DFT results

| Formula | Symmetry | Functional | Remark | Result |
|---|---|---|---|---|
| La3B2 | P4/mbm | r²SCAN | - | cell volume V 227.8 Å³; number of atoms in the cell 10; volume per atom 22.78 Å³ |
| RbCuTe | No. 129 | GGA-PBE | - | conventional cell volume (Z = 2) 181.4 Å³ |
| Y2SeS2 | No. 71 | HSE06+D3 | - | volume of the unit cell (Z = 2) 263.3 Å³ |
| Li7Ti12CuB32Cl | No. 160 | r²SCAN | - | unit-cell volume (hexagonal axes, 159 atoms) 1569 Å³ |
| In2Ga2P3As | No. 160 | MACE-MPA-0 (machine-learned potential) | - | unit cell volume (hexagonal axes) 587.0 Å³; number of formula units Z 3; volume per atom 24.46 Å³ |
| NiSc2SbO6 | R3 | r2SCAN+U+rVV10 | - | unit-cell volume (hexagonal axes) 1471 Å³; number of formula units Z 12 |
| PbGeBr2Cl2 | No. 6 | optB86b-vdW | - | unit cell volume (6 atoms) 176.6 Å³ |
| Li3Sc3Ni2Sn3 | No. 44 | r²SCAN | - | unit cell volume (22 atoms) 374.0 Å³ |
| C15 LuRh2 | Fd-3m | GGA-PBE | - | unit cell volume 419.9 Å³; number of atoms in the cell 24 |
| monoclinic Cu2SiS3 | - | HSE | - | unit cell volume (24 atoms) 427.9 Å³ |
| TiNb3C3 | R3m | GGA-PBEsol | - | unit cell volume (hexagonal axes, Z = 3) 252.1 Å³; volume per atom 12.01 Å³ |
| IrSi2 | No. 64 | r²SCAN | - | volume of the conventional unit cell (24 atoms) 352.6 Å³; volume per atom 14.69 Å³ |
| NbO | Pm-3m | HSE | - | conventional cell volume 73.94 Å³; number of formula units Z 3; volume per atom 12.32 Å³ |
| Hf2ZrCN2 | No. 156 | PET-OMat-S (machine-learned potential) | - | unit cell volume (Z = 1) 72.94 Å³ |
| Sc3Hf2ZrRu3Ir3 | No. 44 | r²SCAN | - | unit-cell volume 403.7 Å³; number of atoms in the cell 24 |
| Al2GaAs3 | No. 156 | GFN1-xTB (tight binding) | - | unit cell volume 269.1 Å³; number of atoms in the cell 12 |
| Mn6Bi3Se2S | C2/m | GGA-PBEsol | not the ground state | unit-cell volume 446.9 Å³; number of atoms in the cell 24 |
| ordered Cs0.5K0.5LaO2 | No. 6 | GGA-PBEsol | - | volume of the conventional unit cell 157.4 Å³; number of atoms in the cell 8 |
| Rb2UTiO6 | No. 160 | r²SCAN | - | unit cell volume (hexagonal axes) 418.5 Å³; number of atoms in the cell 30 |
| YZrZn4 | F-43m | r²SCAN | - | volume of the conventional unit cell (24 atoms) 426.5 Å³ |
| MnSnI4 | No. 13 | r2SCAN+rVV10 | - | volume of the unit cell 447.7 Å³; number of formula units Z 2; volume per atom 37.31 Å³ |
| KSr2RuO5 | No. 71 | SevenNet-l3i5 (machine-learned potential) | not the ground state | cell volume V 281.1 Å³; number of atoms in the cell 18 |
| YTiO | No. 129 | GGA-PBEsol | - | unit-cell volume 89.75 Å³; number of atoms in the cell 6; volume per atom 14.96 Å³ |
| In4PAs3 | No. 38 | GFN1-xTB (tight binding) | - | unit cell volume 442.5 Å³; number of formula units Z 2 |
| CsNa2YBi2 | No. 164 | r²SCAN | - | cell volume (Z = 1) 216.6 Å³ |
| NbW3O8 | No. 69 | r2SCAN+U | - | cell volume 1130 Å³; number of atoms in the cell 96 |
| GaSe2 | No. 1 | GGA-PBEsol | - | volume of the conventional unit cell 143.9 Å³; number of formula units Z 2 |
| PtCuPTe2 | No. 36 | r²SCAN | - | unit cell volume (Z = 4) 432.1 Å³ |
| Ir3Ge7 | Im-3m | GGA-PBEsol | - | unit cell volume 653.7 Å³; number of atoms in the cell 40 |
| L12 trinickel aluminide | - | BEEF-vdW | - | cell volume (4 atoms) 45.88 Å³ |
| PbNb2F11 | No. 72 | r²SCAN | - | cell volume (Z = 4) 879.8 Å³; volume per atom 15.71 Å³ |
| Ba3MgGe2O8 | No. 147 | r²SCAN | - | cell volume (42 atoms) 629.6 Å³ |